Calculated properties

BiNbO6Pb2 in P4/mmm, #123 / r2SCAN+rVV10 / volume of the unit cell (10 atoms): 150.1 Å³
TiFeIrGa in F-43m / r2SCAN+rVV10 / unit cell volume (16 atoms): 209.5 Å³ / volume per atom: 13.09 Å³
B2 nickel monoaluminide / HISS / unit-cell volume: 23.25 Å³ / number of formula units Z: 1 / volume per atom: 11.62 Å³
ordered Zr0.5Ti0.5Ge0.5Si1.5 in C2, #5 / LDA / volume of the conventional unit cell (12 atoms): 182.1 Å³